{"compound": "triclinic Sn2LaSrSiP3S12", "space_group": "P1, no. 1", "method": "DFT (r2SCAN)", "calculated band gap [eV]": 2.54}
{"compound": "tetragonal BiCa4SbO", "space_group": "I4mm, no. 107", "system": "absolute temperature 300 K", "method": "r²SCAN+rVV10", "frequency below which heat is carried in 100 nm grains (50%) [cm-1]": 54, "frequency below which heat is carried in 100 nm grains (90%) [cm-1]": 283}
{"compound": "rhombohedral ordered MgS0.25Se0.75", "space_group": "R3m, no. 160", "method": "hybrid DFT (HSE06)", "calculated smallest direct gap [eV]": 3.662}
{"compound": "rhombohedral Rh3K2RbF12", "space_group": "R-3m, no. 166", "method": "DFT (r2SCAN)", "energy above hull [meV/atom]": 26, "cohesive energy [eV/atom]": 3.88, "density [g/cm³]": 4.07}